{"compound": "BaZn2", "space_group": "Imma", "method": "r2SCAN", "reflectance (450 nm) [%]": 62, "reflectance (550 nm) [%]": 56, "reflectance (633 nm) [%]": 53, "reflectance (650 nm) [%]": 53}
{"compound": "pyrochlore NaSbO3", "method": "r2SCAN", "vibrational free energy (50 K) [meV/atom]": 65, "vibrational free energy (100 K) [meV/atom]": 64, "vibrational free energy (200 K) [meV/atom]": 54, "vibrational free energy (298 K) [meV/atom]": 37, "vibrational free energy (600 K) [meV/atom]": -53, "vibrational free energy (1000 K) [meV/atom]": -227}
{"compound": "BiInSn2S5", "space_group": "Cmc2_1, No. 36", "method": "r2SCAN+rVV10", "exfoliation energy [meV/Å²]": 47.5, "exfoliation energy [meV/atom]": 134, "exfoliation energy without relaxing the layer [meV/Å²]": 60.6}
{"compound": "CaAg2Ga", "space_group": "R-3m", "system": "(10-10) surface, 3.9 Å film", "method": "PBEsol", "density of states within about 0.2 eV of the Fermi level [states/eV per atom]": 0.518}